Calculated properties

Within r2SCAN, C14 Laves phase LuOs2 is found to have a C_abs/V of a small sphere in water (400–700 nm) of 11 μm²/μm³ and a C_abs/V of a small sphere in water (700–1350 nm) of 3.8 μm²/μm³.
Within PET-OMat-S (machine-learned potential), Ni2SnSb [P-6m2] is found to have a G_Hill of 45.45 GPa, a Young's modulus E in the Hill approximation of 120.2 GPa, an elastic stiffness c11 of 157.1 GPa, an elastic stiffness c12 of 98.48 GPa, an elastic stiffness c13 of 82.57 GPa and an elastic stiffness c33 of 178.0 GPa.
The (Ti_Hf–Si_Hf) defect complex in monoclinic HfO2 [P21/c, No. 14] was studied in HSE06, where its pairing energy ((Si_Hf-Ti_Hf)^• from Si_Hf^• + Ti_Hf^×, > 0 is attractive) equals 0.41 eV, its pairing energy ((Si_Hf-Ti_Hf)^× from Si_Hf^× + Ti_Hf^×, > 0 is attractive) equals 0.30 eV, its pairing energy ((Si_Hf-Ti_Hf)′ from Si_Hf^× + Ti_Hf′, > 0 is attractive) equals 0.36 eV and its pairing energy ((Si_Hf-Ti_Hf)′′ from Si_Hf′ + Ti_Hf′, > 0 is attractive) equals 0.18 eV.
The Cu_i defect in amorphous Zr16.67Si16.67O66.67 (at.%) (site average) was studied in HSE06 (remark: this method failed its lab check; a learned potential made the glass; only 1 of 6 sites gave a value), where its effective U for charge state +2 equals 2.34 eV.
Within r2SCAN, Y2MgCu3Ge4 [P-4m2, No. 115] (remark: metallic, and in good metals electrons carry most of the heat) is found to have a longitudinal speed of sound of 4.85 km/s, a mean sound speed of 2.85 km/s, a Debye temperature of 325 K and a κL,min of 0.81 W/mK.
CaMgTi2O6 [C2/c, No. 15] was studied in r2SCAN, where its incompressibility equals 80 GPa.
Within r2SCAN with HSE06's shift, amorphous Ge13Te87 (at.%) (remark: a learned potential made the glass) is found to have a n(1550 nm) of 4.818.
Within WC, the Pb_Pt defect in RuPtNiAl3 [P4mm, No. 99] (substituted fraction x = 1/4) is found to have a N(E) within ~0.4 eV of EF of 0.376 states/eV per atom.
HfNbCSn [P-3m1, No. 164] was studied in PBEsol+DMFT, where its largest paramagnetic-state d-shell local moment at long times equals 0.000 μB, its largest instantaneous d-electron local moment equals 1.699 μB and its quasiparticle mass renormalization equals 1.042.
Cs2Ac2HfS6 [C2/m] was studied in r2SCAN+rVV10, where its average volume per atom equals 33.8 Å³/atom.
Within r2SCAN, ScCo2As [Fm-3m, No. 225] (elements: metals) is found to have a minimum anti-site pair energy of 2.03 eV.
Within r2SCAN + SOC, holes in ZnGa4As4S [R3m, No. 160] (remark: The undoped crystal's own electrons and holes change the coefficient by 10 μV/K or more up to 10¹⁸ per cm³ at 900 K, and the second set's often at heavier doping and lower temperature too. Those values hang on the gap, and on giving electrons and holes the same relaxation time. r2SCAN usually makes a gap too narrow. HSE06 gives these bands a gap of 1.32 eV) is found to have a maximum PF/τ at room temperature of 3.2 ×10¹⁰ W/(m K² s) and a maximum PF/τ at 900 K of 21 ×10¹⁰ W/(m K² s).
Within r2SCAN+rVV10 with HSE06 band edges, Re on Mo's site in MoTe2 [P-6m2] (site 2h at 1/3 2/3 0.32) is found to have an unpaired electron number in the q = +1 state of 0.00, an unpaired electron number in the q = 0 state of 1 and an unpaired electron number in the q = -1 state of 0.00.
Within r2SCAN, K2Zr(IO3)6 [R-3] is found to have an energy above the hull (EAH) of 0.0 meV per atom, a cohesive energy Ec of 3.40 eV per atom, a density of 4.65 g/cm3 and a formation enthalpy with spin-orbit coupling of -0.937 eV per atom.
Within r2SCAN, CsPuSF2 [Cmcm, No. 63] is found to have an electric field gradient Vzz at Cs of 6.59 ×10²¹ V/m², a ηQ(Cs) of 0.47, a Cs quadrupolar coupling magnitude of 0.547 MHz, a highest-frequency Cs NQR line of 0.114 MHz and an electric field gradient Vzz at S of -1.82 ×10²¹ V/m².
TiV2Mn [Immm, No. 71] was studied in r2SCAN, where its net magnetization equals 0.00 μB per atom.
Within r2SCAN, Ti2AlN [P63/mmc] is found to have a CIELAB lightness L* of 74, a CIE a* of -3, a b* of -5 and a CIELAB chroma C* of 6.
Within r2SCAN, Sr2RhCu3Ga4 [P-4m2, No. 115] is found to have an ε1 at 633 nm of -14 and an Im(ε) at 633 nm of 14.
Within r2SCAN + SOC, holes in RbNdTa2O7 [P4/mmm, No. 123] is found to have a maximum PF/τ at room temperature of 12 ×10¹⁰ W/(m K² s), a maximum PF/τ at 600 K of 35 ×10¹⁰ W/(m K² s) and a maximum PF/τ at 900 K of 46 ×10¹⁰ W/(m K² s).
Mg2MnPd9 [P4/mmm] was studied in r2SCAN, where its ρλ along the worst axis equals 12.3 ×10⁻¹⁶ Ω m².
La6AlSe5 [C2/m, No. 12] was studied in r2SCAN+rVV10, where its C44 equals 56.1 GPa, its C55 equals 56.0 GPa, its C66 equals 38.3 GPa, its C15 equals -25.0 GPa, its C25 equals 24.4 GPa and its C35 equals 0.3 GPa.
A sheet of NbSe2Cl2 was studied in HLE17, where its VBM depth below vacuum equals 6.87 eV.
Within r2SCAN+rVV10 with HSE06 band edges, P21/c Ba2TiO4(001) on P42/mmc PtS(110) is found to have a valence-band edge of the film above that of the substrate of -1.84 eV and a conduction-band edge of the film above that of the substrate of 2.35 eV.
MgNi4O5(O2)2 [P2/c] was studied in r2SCAN+U, where its net magnetization equals 0.57 μB per atom.